Ir4Pt4Cu3Ni3 (P1) / PBEsol+DMFT / electronic specific heat coefficient: 52.93 mJ/(mol K²)
rhombohedral BaNiGa₂ (R3̄m, rhombohedral) / PBEsol+DMFT / electronic specific heat coefficient: 6.972 mJ/(mol K²)
tetragonal MnH₂ (I4/mmm, tetragonal), at 15 GPa / PBEsol+DMFT (remark: not the ground state) / electronic specific heat coefficient: 12.024 mJ/(mol K²)
CrRh5 (Cm) / PBEsol+DMFT / electronic specific heat coefficient: 22.080 mJ/(mol K²)